DFT results

Within r2SCAN+U+rVV10, VO(SO4)·3H2O (space group P21/c) is found to have a valence band effective density of states Nv at room temperature of 1.2e+21 cm^-3, an energy separation to the next valence band of the same spin of 0.00 eV and an energy distance to the opposite-spin VBM of 1.59 eV. Within r2SCAN+U+rVV10, K2CoBr5 (space group I4mm) is found to have a valence band effective density of states Nv at room temperature of 5.7e+19 cm^-3, an energy separation to the next valence band of the same spin of 0.00 eV and an energy distance to the opposite-spin VBM of 0.15 eV. spinel MnFe2O4 (space group Fd-3m) was studied in r2SCAN+U, where its valence band effective density of states Nv at room temperature equals 5.1e+19 cm^-3, its energy separation to the next valence band of the same spin equals 0.00 eV and its energy distance to the opposite-spin VBM equals 0.78 eV. Within r2SCAN+U, K2LiVF6 (potassium lithium vanadium fluoride) (space group No. 225) is found to have a valence band effective density of states Nv at room temperature of 1e+21 cm^-3 and an energy separation to the next valence band of the same spin of 0.00 eV.